Simulation summary

SrThTa2O8 in P2
functional: DFT-r2SCAN
unit cell volume: 162.4 Å³
number of atoms in the cell: 12

MgZnSi2N4 in P21
functional: PET-OMAD-S (machine-learned potential)
unit cell volume: 167.5 Å³
number of formula units Z: 2